[r²SCAN+rVV10] I4/mcm Ni2B(101) on Fm-3m ScN(100): shortest distance across = 1.95 Å, interface dipole = 1.59 eV